Simulation summary

| crystal | symmetry | method | energy relative to the composition-weighted average of Cu2ZrTe3 and Cu2ZrS3 in their C2/m forms [meV per atom] |
|---|---|---|---|
| Cu2ZrTeS2 | C2/m, #12 | DFT-r2SCAN | 32.53 |